DFT results

Compound, Space group, Theory, V magnetic moment [μB]
AgVICl6, P1, r²SCAN+rVV10, 0.91